## NiS in P42/mmc
PBE results
unit cell volume (Z = 2): 64.54 Å³

## cubic Na3PSe4
r2SCAN results
unit cell volume: 390.2 Å³
number of formula units Z: 2

## AuCd-type IrMo
PBE results
conventional cell volume (4 atoms): 59.91 Å³
volume per atom: 14.98 Å³

## HfTaSi2C4 in P3m1
SevenNet-0 (machine-learned potential) results
volume of the conventional unit cell: 101.2 Å³
number of atoms in the cell: 8

## ordered AlP0.75As0.25 in R-3m
PET-OMAD-S (machine-learned potential) results
cell volume (hexagonal axes): 393.8 Å³
number of atoms in the cell: 24

## AlIn3YN5 in R3m
r2SCAN results
unit cell volume (hexagonal axes): 452.2 Å³
number of formula units Z: 3

## BiI2Cl in Immm
r2SCAN+D4 results
unit cell volume (8 atoms): 318.7 Å³
volume per atom: 39.84 Å³

## AlNi6Ta in P63/mmc
r2SCAN+rVV10 results
unit cell volume (16 atoms): 182.4 Å³

## Nb2AlC MAX phase in P63/mmc
HSE06 results
unit cell volume: 115.5 Å³
number of formula units Z: 2

## NaSO3F·H2O in Cc
r2SCAN+rVV10 results
unit cell volume: 419.4 Å³
number of formula units Z: 4

## Ga4As3P in P-43m
r2SCAN results
unit cell volume: 177.0 Å³
number of formula units Z: 1

## hexagonal RuHfP
PBEsol results
volume of the conventional unit cell (Z = 3): 131.8 Å³
volume per atom: 14.65 Å³

## Sn8ZnNi in C222
PBE results
volume of the unit cell (20 atoms): 497.1 Å³

## Mn2Ir3Ge2 in Immm
r2SCAN results
volume of the unit cell (14 atoms): 200.3 Å³

## scheelite SrWO4 in I41/a
r2SCAN results
cell volume V: 352.1 Å³
number of formula units Z: 4

## Ba2WO4 in I4/mmm
r2SCAN results
unit cell volume (14 atoms): 219.5 Å³

## ZnCs2S2 in Ibam
LDA results
cell volume V: 591.4 Å³
number of formula units Z: 4
volume per atom: 29.57 Å³

## ZnMgHg2Cd4Te8 in P1
r2SCAN results
unit-cell volume (16 atoms): 547.7 Å³

## CaZrSO6 in P312
PET-OMat-S (machine-learned potential) results
unit-cell volume: 111.8 Å³
number of atoms in the cell: 9

## CsSi in I41/acd
r2SCAN+rVV10 results
volume of the unit cell: 2338 Å³
number of atoms in the cell: 64
volume per atom: 36.53 Å³

## NiRuSc2 in Fm-3m
WC results
volume of the unit cell: 249.3 Å³
number of formula units Z: 4

## La2Te2HF in P-6m2
r2SCAN results
unit cell volume: 142.3 Å³
number of atoms in the cell: 6
volume per atom: 23.72 Å³

## Heusler ZnCo2Ge
r2SCAN results
unit-cell volume: 184.3 Å³
number of atoms in the cell: 16

## Hg4S3Te in P3m1
r2SCAN results
cell volume: 226.1 Å³
number of formula units Z: 1
volume per atom: 28.27 Å³